First-principles data

hybrid DFT (HSE06) gives Cd2Ag4Si2SeSTe6 (space group P1, No. 1) a mean nearest-neighbour (NN) separation for selenium of 2.337 Å.